Calculated properties

formula & symmetry & system & functional & surface ionization energy [eV] \\
\hline
monoclinic Ca₂NiO₆Ru & C2/m & (001) surface, top layer O, then Ca, from the bulk band edges & DFT-HSE06 & 5.5 \\
K$_4$PbO$_3$(O$_2$) & P$\bar{1}$ & (1 0 1) face & DFT-r2SCAN & 3.2 \\
HfTiS4 & P21 & (100) surface, 11.6 Å film & HSE12 & 6.8 \\
La3AlVS7 & P63 & (11-20) surface, ending in La over LaS2, from the bulk band edges & DFT-HSE06 & 3.9 \\